Q: What does SCAN+rVV10 give for Sb substituting for Sn in SnGe9Si2 (P-4m2) (1 in 4) (remark: doubtful: it includes the strain energy of another functional's geometry)?
A: The ΔE_sub is 0.6 eV.

Q: What does r²SCAN+rVV10 give for Ti (0001) bonded to SnO (001)?
A: The interfacial separation is 2.25 Å.

Q: What does HSE06+BSE give for AlB2N3 (P3m1) (+1% [11-20] uniaxial strain)?
A: The real part of the complex refractive index at 589 nm with excitonic effects is 2.262.

Q: What does r²SCAN give for NiPd2Pt (P4mm)?
A: The resistivity–mean free path product along the worst axis is 9.65 ×10⁻¹⁶ Ω m² and the transport spin polarization is 14 %.

Task: estimate the r²SCAN result for the 193Ir Mössbauer effect in Fe3RhIr2 (Cmmm).
Answer: Ir isomer shift δ (vs. Ir metal) 0.20 mm/s

Task: estimate the r²SCAN result for Ni3InTe2 (I4/mmm).
Answer: optical dielectric constant (real part, 633 nm) 1.5 and imaginary relative permittivity (2nk) at 633 nm 19

Task: estimate the r²SCAN with HSE06 band edges result for the Sr(Cu) defect in SrCuSeF (P4/nmm) (optimal growth conditions for forming the defect).
Answer: energy of formation for net charge +1 with the electron chemical potential at the VBM 2.75 eV

Q: What does r²SCAN+rVV10 give for the (101) surface of YBi2O6 (I4/mmm)?
A: The surface energy is 0.8 J/m².

Task: estimate the r²SCAN result for tetragonal Na3PS4 (P-42_1c).
Answer: highest LO frequency of the IR-active modes 562 cm^-1

Task: estimate the r²SCAN+rVV10 and HSE06 result for C2H7GdO8S (P-1).
Answer: static k value 6

Q: What does r²SCAN give for Nb6RuZn (Pm-3)?
A: The density of electronic states at ε_F is 0.56 per eV per atom.

Q: What does r²SCAN + SOC give for Ba2CaP2 (P2_1/c)?
A: The intrinsic thermopower along the most conductive direction at 900 K is -893 μV K⁻¹ and the Seebeck coefficient α without doping (third most conductive axis, T = 900 K) is -317 μV K⁻¹.

Task: estimate the r²SCAN result for RuRh2Pt3 (P2_1/m).
Answer: density of electronic states at ε_F 1.26 per eV per atom

Q: What does r²SCAN give for Sr2Mg3In4Al (P-4m2)?
A: The unscreened free-electron (Drude) plasma energy is 4.45 eV, the minimum unscreened plasma energy over polarizations is 2.29 eV, the position of the lowest plasmon resonance is 11.01 eV, the solar energy absorption of an opaque layer is 39 %, the visible light transmission (VLT) through a 10 nm film is 17 % and the width of the hyperbolic frequency range is 0.00 eV.

Q: What does r²SCAN give for ordered Ga2Se1.5Te1.5(010) (Cm) (6.1 Å slab)?
A: The surface ionization potential is 5.7 eV.

Q: What does AMSET (on r²SCAN's bands) give for Sr2Ca2Bi3PaO12 (P1) (wavelength: 580, thickness: 600, diameter: 10, bias: 0.5, gap: HSE06, bands: semilocal)?
A: The electron mobility in the photodiode is 47.6 cm²/(V s) and the hole drift mobility in the photodiode is 13.6 cm²/(V s).